Within GGA-PBEsol, Sc2Ag2Ti2Se7S [Cm] is found to have a mixing enthalpy with respect to Imma ScAgTiS4 and Imma ScAgTiSe4 of 3.352 meV atom⁻¹.